DFT results

We ran PBEsol+DMFT on Fe<sub>4</sub>RhPd<sub>2</sub>Ni in P4/mmm and found that its maximum long-time d-shell magnetic moment in the paramagnetic phase is 2.468 μ_B and its max. d-shell μ<sub>inst</sub> is 2.734 μ_B.
We ran PBEsol+DMFT on Cd<sub>2</sub>InVAs<sub>4</sub> in I-4 and found that its maximum long-time d-shell magnetic moment in the paramagnetic phase is 0.104 μ_B and its max. d-shell μ<sub>inst</sub> is 1.812 μ_B.
When the (100) surface of YMnFeSi2 in I-4m2 (3.8 Å film) is calculated with PBEsol+DMFT, the maximum long-time d-shell magnetic moment in the paramagnetic phase is 3.211 μ_B and the max. d-shell μ<sub>inst</sub> is 3.423 μ_B.
When MnHgBr<sub>2</sub> in C2/m (on the lattice of MnHgCl2) is calculated with PBEsol+DMFT, the maximum long-time d-shell magnetic moment in the paramagnetic phase is 4.831 μ_B and the max. d-shell μ<sub>inst</sub> is 4.848 μ_B.